| Compound | Space group | Method | Result |
|---|---|---|---|
| LaYIr3Pt | R-3m | r2SCAN | cell volume (hexagonal axes) 671.0 Å³; number of atoms in the cell 36 |
| HfTiS2Se2 | Pm | rev-vdW-DF2 | cell volume 133.3 Å³; number of formula units Z 1 |
| tetragonal Ag5Au2 | I4/mmm, No. 139 | rMS-RPBEl | cell volume 240.7 Å³; number of formula units Z 2; volume per atom 17.19 Å³ |
| trigonal HfSSe | P-3m1, No. 164 | LDA | cell volume (6 atoms) 131.8 Å³ |
| monoclinic LiCa3ErO5 | C2, No. 5 | r²SCANh | cell volume (Z = 4) 520.8 Å³ |
| CsLaTe2 | R-3m | r2SCAN | cell volume (hexagonal axes) 527.1 Å³; number of atoms in the cell 12 |
| triclinic Sn2S2SeTe | P1, No. 1 | rVV10 | cell volume 161.6 Å³; number of formula units Z 1 |
| rhombohedral La2GaTe | R-3m, No. 166 | PBEsol | cell volume (hexagonal axes) 375.8 Å³; number of formula units Z 3 |
| monoclinic RbMn(SO4)2 | C2/m, No. 12 | r²SCAN+U | cell volume (24 atoms) 354.2 Å³ |
| orthorhombic NbW3 | Cmmm, No. 65 | PBEsol | cell volume (8 atoms) 128.3 Å³ |
| tetragonal CsMo14Bi4 | P4/mmm, No. 123 | r2SCAN | cell volume (19 atoms) 403.9 Å³ |
| hexagonal LaI (lanthanum monoiodide) | P6_3/mmc, No. 194 | PBEsol | cell volume 125.0 Å³; number of atoms in the cell 4 |
| Hf2Pd | I4/mmm | r²SCAN+rVV10 | cell volume 114.0 Å³; number of formula units Z 2; volume per atom 19.01 Å³ |
| tetragonal AgAlSe2 (silver aluminum selenide) | P-4m2, No. 115 | PET-OMAD-S (machine-learned potential) | cell volume 96.31 Å³; number of atoms in the cell 4 |
| cubic Si7Ge | P-43m, No. 215 | GFN1-xTB (tight binding) | cell volume 178.3 Å³; number of atoms in the cell 8 |
| C25H34O3 | P1 | r²SCAN+rVV10 | cell volume (Z = 1) 510.3 Å³ |
| orthorhombic CuIn | Cmcm, No. 63 | r2SCAN | cell volume 139.6 Å³; number of formula units Z 4 |
| monoclinic RbK2Cu3Cl6 | C2/m, No. 12 | PET-MAD-S 1.6 (machine-learned potential) | cell volume 877.4 Å³; number of formula units Z 2 |
| triclinic BaAg2GeTeSe3 | P1, No. 1 | r²SCAN+rVV10 | cell volume 221.4 Å³; number of formula units Z 1; volume per atom 27.67 Å³ |
| trigonal AuCuZn | P3m1, No. 156 | vdW-DF-cx | cell volume (3 atoms) 42.53 Å³ |
| TlPbBr3 | Pnma | SevenNet-0 (machine-learned potential) | cell volume 717.0 Å³; number of atoms in the cell 20 |
| TeSe3O | P1 | MACE-MPA-0 (machine-learned potential) | cell volume 285.6 Å³; number of formula units Z 2 |
| tetragonal DyVO4 (dysprosium vanadate) | I4_1/amd, No. 141 | r²SCAN+D3 | cell volume (24 atoms) 315.4 Å³; volume per atom 13.14 Å³ |
| Sr3W2N6 | I4/mmm | PBEsol | cell volume (22 atoms) 322.4 Å³ |
| rhombohedral MgHg4S5 | R3m, No. 160 | PET-OMAD-S (machine-learned potential) | cell volume (hexagonal axes) 742.1 Å³; number of atoms in the cell 30; volume per atom 24.74 Å³ |
| hexagonal TiTaCu2 | P-6m2, No. 187 | r2SCAN | cell volume 59.14 Å³; number of formula units Z 1 |
| orthorhombic BaY3F11 | Pmma, No. 51 | r2SCAN | cell volume 611.1 Å³; number of atoms in the cell 30 |
| monoclinic BaCa4Te5 | C2/m, No. 12 | r2SCAN | cell volume (20 atoms) 694.2 Å³ |
| tetragonal PtPd2Cu | P4/mmm, No. 123 | r2SCAN | cell volume 56.89 Å³; number of formula units Z 1 |
| Cu2MgGeTe4 | I-4 | mBEEF | cell volume (16 atoms) 452.8 Å³ |
| monoclinic Sn2LaTaO6 | C2/m, No. 12 | SevenNet-0 (machine-learned potential) | cell volume (20 atoms) 318.9 Å³ |
| Cr3Si | Pm-3n | MACE-MPA-0 (machine-learned potential) | cell volume (8 atoms) 91.13 Å³ |